Formula; Symmetry; Method; Result
Y5Zn4In; P4/mmm; DFT-r2SCAN; "electrons per atom (filled shells, In 5p) 2.4; band centre from the Fermi level (filled shells, In 5p) -2.03 eV"
SrMgBi₂; I4/mmm, tetragonal; r2SCAN+rVV10; "electrons per atom (filled shells, Bi 6s) 1.8; band centre from the Fermi level (filled shells, Bi 6s) -10.81 eV; electrons per atom (filled shells, Bi 6p) 4.3; band centre from the Fermi level (filled shells, Bi 6p) -2.29 eV"